{"compound": "K₄UO₅", "space_group": "P1̄", "method": "HSE06 hybrid DFT", "conventional cell volume (20 atoms) [Å³]": 363.4, "volume per atom [Å³]": 18.17}
{"compound": "Ta₂NbMo₃", "space_group": "R3̄m", "method": "DFT (PBEsol)", "conventional cell volume (hexagonal axes) [Å³]": 306.1, "number of formula units Z": 3, "volume per atom [Å³]": 17.01}
{"compound": "Ag2Te3O8", "space_group": "P-1", "method": "r2SCAN meta-GGA", "conventional cell volume (Z = 2) [Å³]": 379.6}
{"compound": "RbS₂", "space_group": "C2", "method": "r2SCAN+rVV10", "conventional cell volume (12 atoms) [Å³]": 354.5}
{"compound": "Sc₂In₂N₃", "space_group": "P3̄m1", "method": "r2SCAN meta-GGA", "conventional cell volume [Å³]": 1270, "number of formula units Z": 11, "volume per atom [Å³]": 16.49}
{"compound": "Na₃Li₂CaNbNiAs₄", "space_group": "P1", "method": "r2SCAN+rVV10", "conventional cell volume [Å³]": 238.7, "number of formula units Z": 1}
{"compound": "CsKNa₂C₄", "space_group": "Pmm2", "method": "PET-OMat-S (machine-learned potential)", "conventional cell volume [Å³]": 180.4, "number of formula units Z": 1, "volume per atom [Å³]": 22.54}
{"compound": "In₂SeS", "space_group": "Pm", "method": "PET-MAD-S 1.6+D3(BJ) (machine-learned potential)", "conventional cell volume [Å³]": 221.7, "number of formula units Z": 2}
{"compound": "NaCl₃", "space_group": "Pc", "method": "r2SCAN meta-GGA", "conventional cell volume (16 atoms) [Å³]": 444.5}
{"compound": "MgCu₂SiS₄", "space_group": "I4̄2m", "method": "DFT (PBEsol)", "conventional cell volume (Z = 2) [Å³]": 292.0}
{"compound": "Ba₂NF", "space_group": "I4₁/amd", "method": "r2SCAN meta-GGA", "conventional cell volume (16 atoms) [Å³]": 370.6, "volume per atom [Å³]": 23.16}
{"compound": "Mn₂GaSi", "space_group": "Immm", "method": "HSE06 hybrid DFT", "remark": "doubtful", "conventional cell volume (8 atoms) [Å³]": 122.6, "volume per atom [Å³]": 15.33}
{"compound": "CuTe", "space_group": "R3̄m", "method": "r2SCAN+D4", "conventional cell volume (hexagonal axes, 48 atoms) [Å³]": 1159}
{"compound": "Zr₅GaSn₃", "space_group": "P6₃/mcm", "method": "DFT-LDA", "conventional cell volume (Z = 2) [Å³]": 365.4}
{"compound": "MgWS₄", "space_group": "P2/c", "method": "HSE06 hybrid DFT", "conventional cell volume [Å³]": 245.0, "number of atoms in the cell": 12}
{"compound": "KNa₃In₂Al₂", "space_group": "P4̄m2", "method": "DFT (PBEsol)", "conventional cell volume [Å³]": 192.2, "number of formula units Z": 1}